HSE06+SOC predicts that p-type transport in Cu2HgS3SeSi [Cm] has a highest power factor over relaxation time (300 K) of 24 ×10¹⁰ W/(m K² s), a highest power factor over relaxation time (600 K) of 60 ×10¹⁰ W/(m K² s) and a highest power factor over relaxation time (900 K) of 84 ×10¹⁰ W/(m K² s).
r²SCAN+rVV10 predicts that C12H12DyNaO12 [C2221] has an exfoliation energy without relaxing the layer of 245.7 meV/Å², a layer spacing in the crystal of 15.14 Å and a shortest contact between layers of 1.59 Å.
HSE06+SOC gives As2LaP [Pm] a undoped Seebeck coefficient (third, 300 K) of 148 μV/K, a undoped Seebeck coefficient (third, 600 K) of 145 μV/K and a undoped Seebeck coefficient (third, 900 K) of 130 μV/K.
r²SCAN gives Y2ScZn6 [P6/mmm] a colour CIELAB (L*) of 77, a colour CIELAB (a*) of 3, a colour CIELAB (b*) of 19 and a colour CIELAB (C*) of 19.